Simulation summary

| compound | space group | theory | result |
|---|---|---|---|
| SrCa₄Ir | Immm | r²SCAN | energy above hull 48 meV/atom; cohesive energy 3.06 eV/atom; states at Fermi level 0.77 per eV per atom; unenhanced Sommerfeld coefficient 10.92 mJ/(mol K²); density 3.18 g/cm³; formation energy with spin-orbit coupling -0.172 eV/atom |
| Ti₂RuZn | P4/mmm | r²SCAN | energy above hull 38 meV/atom; cohesive energy 4.80 eV/atom; states at Fermi level 0.34 per eV per atom; unenhanced Sommerfeld coefficient 3.20 mJ/(mol K²); density 7.34 g/cm³ |
| BaPd₂InSi | P4/nmm | r²SCAN | energy above hull 38 meV/atom; cohesive energy 4.16 eV/atom; states at Fermi level 0.66 per eV per atom; unenhanced Sommerfeld coefficient 7.80 mJ/(mol K²); density 7.46 g/cm³ |
| SrLa₄Te₆ | Cmcm | r2SCAN+rVV10 | energy above hull 45 meV/atom; cohesive energy 4.93 eV/atom; states at Fermi level 0.36 per eV per atom; unenhanced Sommerfeld coefficient 9.3 mJ/(mol K²); density 5.87 g/cm³; formation energy with spin-orbit coupling -1.846 eV/atom |
| CoIr5Ga4 | P4/mmm | r²SCAN | energy above hull 26 meV/atom; cohesive energy 5.50 eV/atom; states at Fermi level 0.28 per eV per atom; unenhanced Sommerfeld coefficient 6.7 mJ/(mol K²); density 15.78 g/cm³; formation energy with spin-orbit coupling -0.302 eV/atom |
| Zr4CuO2 | Cmcm | r²SCAN | energy above hull 52 meV/atom; cohesive energy 6.31 eV/atom; states at Fermi level 0.45 per eV per atom; unenhanced Sommerfeld coefficient 7.35 mJ/(mol K²); density 7.21 g/cm³ |
| La2Mg16Ag | R3m | r²SCAN | energy above hull 22 meV/atom; cohesive energy 2.10 eV/atom; states at Fermi level 0.48 per eV per atom; unenhanced Sommerfeld coefficient 21.7 mJ/(mol K²); density 2.79 g/cm³ |
| LaMgCuSi2 | I-4m2 | r²SCAN | energy above hull 65 meV/atom; cohesive energy 4.28 eV/atom; states at Fermi level 0.28 per eV per atom; unenhanced Sommerfeld coefficient 3.35 mJ/(mol K²); density 4.92 g/cm³ |
| CaGa₄ | I4/mmm | r²SCAN | energy above hull 0.0 meV/atom; cohesive energy 3.11 eV/atom; states at Fermi level 0.15 per eV per atom; unenhanced Sommerfeld coefficient 1.75 mJ/(mol K²); density 5.34 g/cm³ |
| Co₂Rh₇ | P3̄1m | r²SCAN | energy above hull 43 meV/atom; cohesive energy 5.25 eV/atom; states at Fermi level 1.05 per eV per atom; unenhanced Sommerfeld coefficient 22.32 mJ/(mol K²); density 11.65 g/cm³ |
| Cr2FeRh9 | P4/mmm | r²SCAN | energy above hull 8 meV/atom; cohesive energy 5.19 eV/atom; states at Fermi level 0.85 per eV per atom; unenhanced Sommerfeld coefficient 24.1 mJ/(mol K²); density 11.1 g/cm³ |
| Bi₂CuRhO₆ | P2₁/c | r2SCAN+U | energy above hull 85 meV/atom; states at Fermi level 0.27 per eV per atom; unenhanced Sommerfeld coefficient 6.3 mJ/(mol K²); density 9.08 g/cm³; formation energy with spin-orbit coupling -1.010 eV/atom |
| Pd₄PtAu | P4/mmm | r²SCAN | energy above hull 18 meV/atom; cohesive energy 4.29 eV/atom; states at Fermi level 1.10 per eV per atom; unenhanced Sommerfeld coefficient 15.60 mJ/(mol K²); density 14.68 g/cm³; formation energy with spin-orbit coupling -0.043 eV/atom |
| TlAgMn₂Br₈ | P3̄ | r2SCAN+U+rVV10 | energy above hull 122 meV/atom; states at Fermi level 0.17 per eV per atom; unenhanced Sommerfeld coefficient 4.7 mJ/(mol K²); density 4.98 g/cm³; formation energy with spin-orbit coupling -0.757 eV/atom |
| LaPd4Bi | F-43m | r²SCAN | energy above hull 104 meV/atom; cohesive energy 4.33 eV/atom; states at Fermi level 1.22 per eV per atom; unenhanced Sommerfeld coefficient 17.28 mJ/(mol K²); density 10.97 g/cm³; formation energy with spin-orbit coupling -0.552 eV/atom |
| Ba3Pd4Sn4 | Immm | r²SCAN | energy above hull 92 meV/atom; cohesive energy 3.94 eV/atom; states at Fermi level 0.58 per eV per atom; unenhanced Sommerfeld coefficient 15.1 mJ/(mol K²); density 7.18 g/cm³; formation energy with spin-orbit coupling -0.701 eV/atom |